DFT results

Calculations on I₆MnRbSb (P312, trigonal) with r2SCAN+U+rVV10 yield a calculated minimum direct band gap of 2.66 eV and a calculated band gap with SOC of 2.28 eV.
With HSE, we obtain for BaLa₂S₅Zn (I4/mcm, tetragonal) a calculated minimum direct band gap of 2.33 eV and a calculated band gap with SOC of 2.32 eV.
With HSE, we obtain for P₃Rb₄ (Cmcm, orthorhombic) a calculated minimum direct band gap of 0.79 eV.
With HSE, we obtain for CuLiNp₂O₂Te₂ (P-4m2, tetragonal) a calculated minimum direct band gap of 2.40 eV.
Calculations on AgGdRaTe₃ (Cmcm, orthorhombic) with HSE yield a calculated minimum direct band gap of 1.72 eV and a calculated band gap with SOC of 1.16 eV.
With r2SCAN+U, we obtain for clinopyroxene CaCoO₆Si₂ a calculated minimum direct band gap of 3.66 eV.
Calculations on H₂Rb₂S₄Th (C2/m, monoclinic) with r2SCAN+rVV10 yield a calculated minimum direct band gap of 2.88 eV and a calculated band gap with SOC of 2.88 eV.
With r2SCAN+U, we obtain for O₄VZr (I4₁/a, tetragonal) a calculated minimum direct band gap of 0.64 eV.
With HSE, we obtain for C22H32CoN2O10 (P1) a calculated minimum direct band gap of 4.15 eV.
Calculations on CdGeO₅Sn (C2/c, monoclinic) with HSE yield a calculated minimum direct band gap of 3.50 eV, a calculated band gap with SOC of 3.48 eV and a calculated direct band gap with SOC of 3.50 eV.
Calculations on C₂H₆N₆O₂ (Cc, monoclinic) with r2SCAN+rVV10 yield a calculated minimum direct band gap of 3.24 eV.
Calculations on K₂MnO₄ (Pnma, orthorhombic) with HSE yield a calculated minimum direct band gap of 1.83 eV.
With HSEsol, we obtain for O₄Sc₂Zn (Fd-3m, cubic) a calculated minimum direct band gap of 4.88 eV, a density of 4.48 g cm⁻³ and a signed distance to the hull of all other phases (positive above) of 40 meV per atom.
Calculations on LaScHfO5 (P21) with r²SCAN yield a calculated minimum direct band gap of 4.59 eV.
With HSE, we obtain for Ca₂H₆Sr (Immm, orthorhombic) a calculated minimum direct band gap of 2.15 eV and a calculated band gap with SOC of 1.32 eV.
With r2SCANh, we obtain for double perovskite Ba2MgWO6 (Fm-3m) (on the r2SCAN structure) a calculated minimum direct band gap of 4.18 eV.